First-principles data

r2SCAN meta-GGA predicts that BaGdO₃ (space group Imma, #74) has a J_s of 0.84 T and a degree of spin polarisation at the Fermi energy of 100 %.

HSE06 hybrid DFT gives Pt₂NiPdO₈ (space group P-1, #2) a theoretical band gap of 1.80 eV.

r2SCAN with HSE06 band edges predicts that a missing O atom in K₂TiO₃ (space group Cmcm, #63) (site 8e at 0.37 0 0) (remark: further charges may be stable) has an E_ZPL (hole capture, initial charge +1) of 2.82 eV, a structural relaxation energy after a defect of charge +1 captures a hole of 1.34 eV, a mean phonon energy of the q → q + 1 hole-capture transition with q = +1 of 53 meV, a lower-bound estimate of the Huang–Rhys parameter S for hole trapping in charge state +1 of 25.1, a classical barrier for nonradiative hole capture in charge state +1 of 0.41 eV and a luminescence band maximum for radiative capture of a hole by the defect with charge +1 of 1.48 eV.

optB88-vdW gives N (space group C2221) a cell volume per atom of 19.4 Å³/atom.

r2SCAN+rVV10 predicts that La₄IrPtSe₂ (space group P2/m, #10) has a cell volume per atom of 27.8 Å³/atom.

r2SCAN+rVV10 gives 1T-MnSe₂ an orbital-resolved DOS at E_F for Mn 3d (eV⁻¹ per Mn atom) of 0.19 and an orbital-resolved DOS at E_F for Se 4p (eV⁻¹ per Se atom) of 0.30.

r2SCAN+rVV10 predicts that sulvanite-type Cu3TaSe4 (space group P-43m) has a density ρ of 6.46 g/cm³, an energy relative to competing phases of -70 meV per atom and an energy of cohesion of 4.49 eV/atom.

r2SCAN meta-GGA predicts that LaPtCuGe2 (space group P4/nmm) has a nearest-neighbour bond length d(Cu–Ge) of 2.51 Å, a nearest-neighbour bond length d(Pt–Ge) of 2.51 Å and a nearest-neighbour bond length d(La–Cu) of 3.28 Å.

r2SCAN+rVV10 predicts that non-crystalline Sb-S-Se (32 at.% S and 28 at.% Se, balance Sb) (remark: a learned potential made the glass) has a mean Born effective charge of sulfur of -2.21 e, a mean Born effective charge of antimony of 3.23 e and a mean Born effective charge of selenium of -2.09 e.

r2SCAN+SOC gives the (100) Pd₂Au₃Sn₂ surface (space group C2/m, #12) (4.6 Å film) a work function φ of 4.51 eV.

r2SCAN+rVV10 predicts that CsAuTe (space group Pmma) has a dE_g/dP of -48.3 meV/GPa, a theoretical band-gap deformation potential dE_g/d ln V of 0.81 eV, a theoretical change in the smallest direct energy gap per unit volumetric strain of 0.81 eV and a bulk modulus of 16.7 GPa.

r2SCAN with HSE06's shift gives non-crystalline Te-Sb-Ge-Se (29 at.% Sb, 27 at.% Ge and 8 at.% Se, balance Te) (remark: a learned potential made the glass) a n at 1550 nm of 5.063.

r2SCAN meta-GGA gives Sr₃In₄Ga₂As₆ (space group P6₃mc, #186) a density ρ of 5.34 g/cm³, an energy relative to competing phases of 18 meV per atom and an energy of cohesion of 3.31 eV/atom.

r2SCAN with HSE06 band edges predicts that N replacing O in orthorhombic perovskite BiInO₃ (space group Pna2₁, #33) (site 4a at 0.05 0.61 0.46, in the growth that favours it most) has a formation energy ΔE_f with the Fermi level at the center of the bandgap of 2.53 eV.

r2SCAN+rVV10 with HSE06 band edges gives a cubic ScPt₃ (100)/cubic ZnGa₂O₄ (100) stack (remark: this method failed a lab check: a barrier's change between two metals on one substrate) a Φ_Bn of 1.37 eV and a Φ_Bp of 3.05 eV.

r2SCAN+rVV10 gives AgSn₂TeS₃ (space group R-3m, #166) an Ag 4d electron count per atom (filled states) of 9.8, a mean energy of the filled silver 4d states measured from the valence band edge of -3.96 eV, a Sn 5s electron count per atom (filled states) of 1.4, a mean energy of the filled tin 5s states measured from the valence band edge of -7.48 eV, a Sn 5p electron count per atom (filled states) of 1.9 and a Te 5s electron count per atom (filled states) of 1.8.